Calculated properties

* Hf6CuSn2 (space group P-62m): DFT-r2SCAN cell volume V 188.1 Å³, number of atoms in the cell 9